Calculations on a sheet of PtTa2Se6 in C2/m (1 layer) with r2SCAN+D3(BJ) yield a nearest-neighbor distance averaged over all atoms of 2.525 Å, a separation of the outermost nuclei along the surface normal of 3.879 Å, an a of 3.386 Å and a lattice constant b of 18.96 Å. With r2SCAN+rVV10 shifted to the HSE06 gap, we obtain for Ba₄Br₄Si in C2/m a calculated optical absorption onset relative to E_g of 0.10 eV, a lowest photon energy with direct absorption coefficient α_dir ≥ 10 μm⁻¹ of 1.72 eV, a 589 nm absorption coefficient due to k-conserving transitions of 27 per μm and an ideal solar cell efficiency for a 0.5 μm thick absorber with direct absorption only of 28.1 %. With r2SCAN meta-GGA, we obtain for intermetallic LaAlSn₂ in P4/mmm an ε_1 at 633 nm of -15 and an imaginary part of the dielectric function at 633 nm of 17. Calculations on yttrium silver bismuth selenide (YAg₂BiSe₄) in P2/m with r2SCAN meta-GGA yield a C44 of 26.6 GPa, a C55 of 16.5 GPa, a C66 of 14.2 GPa, a C15 of 0.6 GPa, a C25 of 0.8 GPa and a C35 of -8.9 GPa.